Computed values

When TiFe2Be in Fm-3m is calculated with r2SCAN meta-GGA, the epitaxial strain on GaAs(111) (best simple symmetry-preserving lattice match) is 0.8 %.